Computed values

## Au1 O2 Y1 in P6_3/mmc
DFT-LDA results
remark: doubtful: it includes the strain energy of another functional's geometry
formation energy: -2.46 eV/atom

## Hf1 Sc2 Zn8 in C2/m
r2SCAN meta-GGA results
formation energy: -0.26 eV/atom

## Li3PaV2Te6 in C2/m
r2SCAN+rVV10 results
formation energy: -0.94 eV/atom

## Bi2InS4I in C2/m
rSCAN results
remark: doubtful: it includes the strain energy of another functional's geometry
formation energy: -0.59 eV/atom

## α-bismuth oxide in P2_1/c
BLYP results
formation energy: -1.20 eV/atom
measured: formation enthalpy = -573.9 kJ/mol, or -1.19 eV/atom

## tungsten dinitride (WN2) in R-3m
r2SCAN+SOC results
formation energy: 0.27 eV/atom

## Al1 Mg1 Zr2 in Cmmm
HSE06 hybrid DFT results
remark: doubtful: it includes the strain energy of another functional's geometry
formation energy: -0.19 eV/atom

## Nb1 Ti1 Zr1 in Pm
r2SCAN meta-GGA results
formation energy: 0.12 eV/atom